First-principles data

According to DFT (r2SCAN), a V_Mg (q = 0) center (next to 4 Mg and 12 Zn) in Mg3RuZn8 (space group P3m1, No. 156) (supercell size: 36 atoms) has a mean radial displacement of the defect's first coordination shell (positive outward) of -0.029 Å and a largest displacement magnitude among host-lattice atoms of 0.105 Å.

According to DFT (r2SCAN), a V_B (q = 0) center in ScIr2NiB (space group P4/mmm, No. 123) (supercell size: 30 atoms) has a mean radial displacement of the defect's first coordination shell (positive outward) of -0.107 Å and a largest displacement magnitude among host-lattice atoms of 0.229 Å.